Computed values

CaGa<sub>3</sub>Al intermetallic (space group I4mm) (P = 4 GPa) was studied in PBEsol (remark: without LO-TO splitting), where its highest Γ-point phonon frequency equals 384 cm-1.
Within r2SCAN with HSE06 band edges, P on Si's site in Y2SiO5 (space group P21/c) (in the growth that favours it most) (remark: further charges may be stable) is found to have a formation energy at the VBM for charge state +1 of -3.71 eV and a formation energy at the VBM for charge state -1 of 6.41 eV.
Within r2SCAN, amorphous Fe-Nb alloy (18 at.% Nb, balance Fe) (remark: a learned potential made the glass) is found to have a density of 7.93 g/cm³.
RbSbO2 (space group C2/c) was studied in PBEsol, where its lowest zone-center optical phonon frequency (negative if imaginary) equals 54.12 cm-1, its lattice thermal conductivity at 300 K, averaged over x, y and z equals 1.539 W m⁻¹ K⁻¹ and its isotopically pure lattice thermal conductivity κ<sub>pure</sub> at 300 K, averaged over x, y and z equals 1.542 W m⁻¹ K⁻¹.
Within HSE06, magnesium zinc platinum oxide (MgZnPtO<sub>4</sub>) (space group P4<sub>1</sub>22) is found to have a theoretical band-gap energy of 3.52 eV.
Within r2SCANh, nickel indium tin oxide (Ni<sub>4</sub>In<sub>7</sub>SnO<sub>16</sub>) (space group P2/m) is found to have a formation energy per atom of -1.67 eV/atom.
Within r2SCAN with HSE06 band edges, the Si<sub>Ga</sub> defect in strontium gallium niobium oxide (Sr<sub>2</sub>GaNbO<sub>6</sub>) (space group I4/m) (in the growth regime where the defect forms most readily) (remark: further charges may be stable) is found to have a formation energy at the VBM for charge state +1 of -2.54 eV and a formation energy at the VBM for charge state 0 of 1.67 eV.
Within r2SCAN + spin-orbit coupling, Cs2ThSnTe4 (space group P2/m) is found to have a hole-band spin splitting of 0.00 meV, a spin-splitting parameter α of the valence band of 0.00 eV Å, a conduction-electron spin splitting of 0.00 meV and a spin-splitting strength α in the conduction band of 0.00 eV Å.
Within HSE06, GaI<sub>2</sub>Cl (space group P-1) is found to have a theoretical E<sub>g</sub>^dir of 3.24 eV, a theoretical electronic band gap E<sub>g</sub> with SOC included of 3.01 eV and a theoretical minimum direct band gap with spin-orbit coupling of 3.01 eV.
Within r2SCAN+rVV10, indium monosulfide (space group I4/mmm) is found to have an elongation of the Wulff shape of 1.75, a flatness of the equilibrium crystal habit of 1, an area fraction of the dominant facet family in the Wulff shape of 41 %, an average surface energy of the equilibrium crystal shape of 0.494 J m-2, a formation energy of a 5 nm nanoparticle of -0.594 eV/atom and a sphericity of the equilibrium crystal shape of 0.91.
CaAu2Ag2 (space group I4/mmm) was studied in optB88-vdW, where its density of states N(E) averaged over approximately E<sub>F</sub> ± 0.2 eV equals 0.347 states/eV per atom.
Within r2SCAN, the Vac<sub>Al</sub><sup>0</sup> defect in TaPtAl intermetallic (space group P6<sub>3</sub>/mmc) (at the Al-rich extreme) is found to have a formation enthalpy of 2.38 eV.
Within r2SCAN+rVV10, K<sub>6</sub>Cl<sub>5</sub>F (space group C2/m) is found to have a ΔE<sub>hull</sub> of 30 meV/atom, an atomization energy per atom of 3.45 eV/atom and a density of 2.11 g/cm³.
BaPdAg<sub>2</sub>In intermetallic (space group Imm2) was studied in r2SCAN, where its intensity reflection coefficient at 450 nm equals 53 %, its intensity reflection coefficient at 550 nm equals 60 %, its intensity reflection coefficient at 633 nm equals 65 % and its intensity reflection coefficient at 650 nm equals 66 %.
hafnium tantalum germanide (Hf<sub>2</sub>TaGe<sub>6</sub>) (space group C222) was studied in r2SCAN, where its V/N equals 17.0 Å³/atom.
cesium thallium calcium chloride (Cs<sub>2</sub>TlCa<sub>2</sub>Cl<sub>7</sub>) (space group I4/mmm) was studied in r2SCAN+rVV10, where its average Cs Bader charge equals 0.87 e, its average Tl Bader charge equals 0.83 e, its average Ca Bader charge equals 1.58 e and its average Cl Bader charge equals -0.82 e.
Within r2SCAN, Rb3NpO4(OH)2·3H2O (space group C2/c) is found to have an electric field gradient V<sub>zz</sub> at Np of -67.8 ×10²¹ V/m² and an electric field gradient asymmetry η at the neptunium nucleus of 0.37.
Within r2SCAN, Nd2MnN3 (space group Immm) is found to have a V/N of 14.4 Å³/atom.
Within r2SCAN+rVV10, Y<sub>2</sub>SeI<sub>2</sub> (space group R-3m) is found to have a shortest Y–Se bond length of 2.82 Å and a shortest Y–I bond length of 3.13 Å.
Within r2SCAN+U, CrGeSbO<sub>6</sub> (space group P4<sub>2</sub>nm) is found to have an average on-site harmonic force constant for chromium of 393 N/m, an average on-site harmonic force constant for germanium of 391 N/m, an average on-site harmonic force constant for antimony of 587 N/m and an average on-site harmonic force constant for oxygen of 276 N/m.
praseodymium iridium phosphide (PrIrP) (space group I4<sub>1</sub>md) was studied in r2SCAN, where its shortest Ir–P bond length equals 2.37 Å and its shortest Pr–Ir bond length equals 3.08 Å.
Within r2SCAN, YMg<sub>2</sub>In intermetallic (space group P4/mmm) is found to have a bulk elastic modulus of 51 GPa.
scandium chromium oxide (Sc<sub>2</sub>Cr<sub>2</sub>O<sub>7</sub>) (space group C2/m) was studied in r2SCAN+U, where its bulk elastic modulus equals 157 GPa.
Within HSE06, the Vac<sub>Hg</sub> defect in HgGa<sub>4</sub>As<sub>4</sub>Se (space group R3m) is found to have a (0/−1) level relative to the valence band maximum of 0.02 eV, a (0/−1) level's depth below the conduction band minimum of 0.96 eV, a (−1/−2) level relative to the valence band maximum of 0.10 eV and a (−1/−2) level's depth below the conduction band minimum of 0.89 eV.
Ga vacancy in Ga2SbAs (space group I-42d) (in the growth that favours it most) was studied in r2SCAN+rVV10 with HSE06 band edges, where its ΔH<sub>f</sub> (E<sub>F</sub> = E<sub>VBM</sub> + E<sub>g</sub>/2) equals 2.04 eV.
tantalum hafnium silicide (TaHfSi) (space group Fmmm) was studied in HISS, where its V/N equals 17.0 Å³/atom.
Within HSE06, TiNb (space group Cmmm) (remark: doubtful: it includes the strain energy of another functional's geometry) is found to have a formation energy per atom of 0.18 eV/atom.
Within r2SCAN+rVV10, vanadium telluride (VTe<sub>3</sub>) (space group P2<sub>1</sub>/c) is found to have an elastic tensor component C<sub>44</sub> of 29.8 GPa, an elastic tensor component C<sub>55</sub> of 20.7 GPa, an elastic tensor component C<sub>66</sub> of 13.5 GPa, an elastic tensor component C<sub>15</sub> of -8.1 GPa, an elastic tensor component C<sub>25</sub> of -6.8 GPa and an elastic tensor component C<sub>35</sub> of -15.0 GPa.
CaLaAsSe (space group R3m) (300 K) was studied in r2SCAN+rVV10, where its phonon frequency at which cumulative κ<sub>lat</sub> reaches 50% of the total equals 66 cm-1 and its phonon frequency at which cumulative κ<sub>lat</sub> reaches 90% of the total equals 122 cm-1.
La3Al2VO9 (space group C2/m) was studied in r2SCAN + spin-orbit coupling, where its magnetocrystalline anisotropy coefficient equals 0.0010 MJ/m³.
Within r2SCAN+rVV10 with HSE06 band edges, the F<sub>Te</sub> defect in Cu<sub>2</sub>BeSiTe<sub>4</sub> (space group I-42m) (in the growth regime where the defect forms most readily) is found to have a ΔH<sub>f</sub> (E<sub>F</sub> = E<sub>VBM</sub> + E<sub>g</sub>/2) of 2.52 eV.
Within r2SCAN+rVV10, Ba<sub>3</sub>Cu intermetallic (space group Cmcm) is found to have a theoretical band-gap energy of 0.00 eV.